Calculated properties

C$_{8}$H$_{8}$Cl$_{2}$CuN$_{4}$O$_{8}$ (C2/c, monoclinic) / r2SCAN+rVV10 shifted to the HSE06 gap / 589 nm refractive index for polarization 40° off the c-axis 1.68 / index of refraction along b at a wavelength of 589 nm 1.73 / real part of the refractive index at 589 nm with the electric field 32° off the a axis 1.81
C$_{2}$H$_{5}$IN$_{6}$PbS (P2$_{1}$/c, monoclinic) / r2SCAN shifted to the HSE06 gap with spin–orbit coupling / 589 nm refractive index for polarization 32° off the c-axis 2.08 / index of refraction along b at a wavelength of 589 nm 2.14 / real part of the refractive index at 589 nm with the electric field 48° off the a axis 2.22
AlVO4 (P2/c) / r2SCAN shifted to the HSE06 gap / index of refraction along b at a wavelength of 589 nm 2.49 / real part of the refractive index at 589 nm with the electric field 33° off the a axis 2.76 / 589 nm refractive index for polarization 33° off the c-axis 2.81
Hg$_{2}$PbCs$_{2}$Te$_{4}$ (C2/m, monoclinic) / r2SCAN shifted to the HSE06 gap with spin–orbit coupling / 589 nm refractive index for polarization 5° off the c-axis 3.26 / refractive index at 589 nm for light polarized almost perpendicular to the bc plane 3.72 / index of refraction along b at a wavelength of 589 nm 3.87
CdAgCsCl$_{4}$ (P2$_{1}$/m, monoclinic) / r2SCAN+rVV10 shifted to the HSE06 gap / index of refraction along b at a wavelength of 589 nm 1.77 / refractive index at 589 nm normal to the bc plane 1.78 / refractive index at 589 nm for light polarized along c 1.81
K$_{6}$SBr$_{2}$Cl$_{2}$ (C2/m, monoclinic) / r2SCAN+rVV10 shifted to the HSE06 gap / index of refraction along b at a wavelength of 589 nm 1.61 / real part of the refractive index at 589 nm with the electric field 26° off the a axis 1.63 / 589 nm refractive index for polarization 46° off the c-axis 1.65
GdAgTl$_{2}$I$_{6}$ (P-3, trigonal) / r2SCAN+rVV10 shifted to the HSE06 gap / ordinary index n$_{o}$ at 589 nm (E ⊥ c) 2.27 / refractive index at 589 nm for light polarized along c 2.22
RbNaLi6Si2O8 (C2/m) / r2SCAN shifted to the HSE06 gap / index of refraction along b at a wavelength of 589 nm 1.60 / real part of the refractive index at 589 nm with the electric field 18° off the a axis 1.61 / 589 nm refractive index for polarization 19° off the c-axis 1.61
Pb$_{2}$CaTeO$_{6}$ (P2$_{1}$/c, monoclinic) / r2SCAN shifted to the HSE06 gap with spin–orbit coupling / index of refraction along b at a wavelength of 589 nm 2.24 / 589 nm refractive index for polarization 21° off the c-axis 2.26 / real part of the refractive index at 589 nm with the electric field 14° off the a axis 2.30
C9H10ClNO3S (P-1) / r2SCAN+rVV10 shifted to the HSE06 gap / principal refractive index at 589 nm (20° from b) 1.61 / real part of the refractive index at 589 nm with the electric field 40° off the a axis 1.78 / 589 nm refractive index for polarization 27° off the c-axis 1.90
Cd2GeS4 (I-42m) / r2SCAN+rVV10 shifted to the HSE06 gap / ordinary index n$_{o}$ at 589 nm (E ⊥ c) 2.41 / refractive index at 589 nm for light polarized along c 2.34
Ba2IBrF2 (P4mm) / r2SCAN shifted to the HSE06 gap with spin–orbit coupling / ordinary index n$_{o}$ at 589 nm (E ⊥ c) 1.87 / refractive index at 589 nm for light polarized along c 1.85
K$_{8}$P$_{2}$Po (Immm, orthorhombic) / r2SCAN+rVV10 shifted to the HSE06 gap / refractive index n$_{a}$ at 589 nm 2.58 / index of refraction along b at a wavelength of 589 nm 2.52 / refractive index at 589 nm for light polarized along c 2.70
Ce3NbO7 (Cmcm) / r2SCAN+U shifted to the HSE06 gap / refractive index n$_{a}$ at 589 nm 2.21 / index of refraction along b at a wavelength of 589 nm 2.22 / refractive index at 589 nm for light polarized along c 2.28
HgMgS$_{2}$ (Pmc2$_{1}$, orthorhombic) / r2SCAN shifted to the HSE06 gap / refractive index n$_{a}$ at 589 nm 2.58 / index of refraction along b at a wavelength of 589 nm 2.51 / refractive index at 589 nm for light polarized along c 2.53
Cd5TeSe4 (P3m1) / r2SCAN+rVV10 shifted to the HSE06 gap / ordinary index n$_{o}$ at 589 nm (E ⊥ c) 2.70 / refractive index at 589 nm for light polarized along c 2.75